First-principles data

Electron transport in monoclinic Cu2S4SiZn (Pc, #7) was studied in r2SCAN with spin–orbit coupling, where its Seebeck coefficient at 600 K (doping 1e+18 per cm³) equals -466 μV/K, its Seebeck coefficient at 600 K (doping 1e+19 per cm³) equals -284 μV/K, its Seebeck coefficient at 600 K (doping 1e+20 per cm³) equals -176 μV/K and its Seebeck coefficient at 600 K (doping 1e+21 per cm³) equals -89 μV/K.
hexagonal BiZn5 (P6/mmm, #191) was studied in r²SCAN, where its states at the Fermi level per eV per atom of its element (Zn 3d) equals 0.009, its states at the Fermi level per eV per atom of its element (Bi 6s) equals 0.004 and its states at the Fermi level per eV per atom of its element (Bi 6p) equals 0.48.
Within r²SCAN, rhombohedral Ba3BeO4 (R-3c, #167) is found to have a density of 5.72 g/cm³ and a cohesive energy of 5.50 eV/atom.
Zr51Si29N20 glass was studied in r²SCAN (remark: a learned potential made the glass; this method failed its lab check), where its total thermal conductivity (100 K) equals 1.37 W/(m K), its total thermal conductivity (150 K) equals 1.93 W/(m K), its total thermal conductivity (200 K) equals 2.45 W/(m K), its total thermal conductivity (250 K) equals 2.95 W/(m K), its total thermal conductivity (400 K) equals 4.43 W/(m K) and its total thermal conductivity (500 K) equals 5.42 W/(m K).
Hf3Pd2CuZn3 (P-62m) was studied in r²SCAN, where its nearest neighbours (Cu–Zn) equals 2.49 Å, its nearest neighbours (Pd–Zn) equals 2.69 Å and its nearest neighbours (Hf–Pd) equals 2.75 Å.
Within r²SCAN, Ga2O3-SiO2-In2O3 glass (molar ratio 76.1:16.5:7.3) (remark: a learned potential made the glass) is found to have a static dielectric constant of 10.769.
ZrRu3Si2 (P6/mmm) was studied in r²SCAN, where its density of states within about 0.2 eV of the Fermi level equals 0.672 states/eV per atom, its shear modulus (Hill average) equals 107.3 GPa, its Young's modulus (Hill average) equals 277.6 GPa, its elastic constant C11 equals 341.7 GPa, its elastic constant C12 equals 121.4 GPa and its elastic constant C13 equals 183.8 GPa.
monoclinic F3Xe (P21/c, #14) was studied in r2SCAN+rVV10, where its shear modulus equals 8.6 GPa, its Young's modulus equals 22.0 GPa, its Poisson ratio equals 0.28, its density equals 4.42 g/cm³, its hydrostatic bulk modulus equals 16.8 GPa and its universal anisotropy index equals 0.95.
Within HSE, triclinic Cl6GaNa2Ti (P1, #1) is found to have a sizes of the largest moments within atomic spheres (Ti) of 0.83 μB.
Within r2SCAN with HSE06 band edges, an O-on-P substitution (O_P) in orthorhombic Al2Ca5P6 (Pbam, #55) (Wyckoff site 4h, x = 0.16, y = 0.1, z = 0.5) is found to have a unpaired electrons (charge +1) of 0.00, a unpaired electrons (charge 0) of 1 and a unpaired electrons (charge -1) of 0.00.
Within r²SCAN, double perovskite Ca2LaNbO6 (+1% strain applied along the [001] axis) is found to have a lattice constant a of 5.659 Å, a lattice constant b of 5.978 Å, a lattice constant c of 10.06 Å, a density of 4.832 g/cm³, a mean distance to the nearest neighbour of 2.099 Å and a shortest distance from Nb to its first shell of neighbours of 1.979 Å.
arsenopyrite-type RuSbTe was studied in r²SCAN, where its vibrational free energy (50 K) equals 30 meV/atom, its vibrational free energy (100 K) equals 27 meV/atom, its vibrational free energy (200 K) equals 9 meV/atom, its vibrational free energy (298 K) equals -20 meV/atom, its vibrational free energy (600 K) equals -152 meV/atom and its vibrational free energy (1000 K) equals -386 meV/atom.
Within HSE06 with spin–orbit coupling, Mg0.1875Cd0.0625Zn0.75O/Mg0.3125Cd0.0625Zn0.625O on Mg0.1875Cd0.0625Zn0.75O(10−10) is found to have an electron barrier from the first layer into the second of 0.165 eV, a theoretical first layer's gap of 2.70 eV and a theoretical second layer's gap of 2.88 eV.
Within r²SCAN, TiC deposited on 6H-SiC (0001) is found to have an interface energy of 1.09 J/m².
Within r²SCAN, monoclinic Co3Te4 (C2/m, #12) (remark: metallic, and in good metals electrons carry most of the heat) is found to have a bulk over shear modulus of 1.55, a longitudinal sound speed of 3.95 km/s, a transverse sound speed of 2.33 km/s, a mean sound speed of 2.58 km/s, a Debye temperature of 281 K and a minimum lattice thermal conductivity of 0.64 W/(m K).
Within r2SCAN+rVV10, MgPd5P4 (P4/mmm) is found to have a net moment of 0.0 μB/atom.